SrAu2F8 [Pnnm] by r²SCAN + SOC → SOC-induced valence-band spin splitting 0.00 meV, spin-splitting coefficient αVB 0.00 eV Å, spin-orbit-induced spin splitting in the conduction band 0.00 meV, conduction-band spin-splitting coefficient α 0.00 eV Å
Ti2PdPtSn2 [Pm] by r²SCAN + SOC → SOC-induced valence-band spin splitting 0.00 meV, spin-orbit-induced spin splitting in the conduction band 8 meV, conduction-band spin-splitting coefficient α 0.18 eV Å
MoO6Sb2 [P-1] by r²SCAN + SOC → SOC-induced valence-band spin splitting 0.00 meV, spin-splitting coefficient αVB 0.00 eV Å, spin-orbit-induced spin splitting in the conduction band 0.00 meV, conduction-band spin-splitting coefficient α 0.00 eV Å
CH8BeF4LiNO [P21/c] by r²SCAN + SOC → SOC-induced valence-band spin splitting 0.00 meV, spin-splitting coefficient αVB 0.00 eV Å, spin-orbit-induced spin splitting in the conduction band 0.00 meV, conduction-band spin-splitting coefficient α 0.00 eV Å